tetragonal Ni$_2$O(SO$_4$) in I4$_1$/amd, #141 | r²SCAN+U | maximum altermagnetic spin splitting 0.57 eV | average altermagnetic spin splitting 0.122 eV | altermagnetic (AM) stabilisation energy ΔE = min(E$_{non}$-AM) − min(E$_{AM}$) 0.6 meV per magnetic atom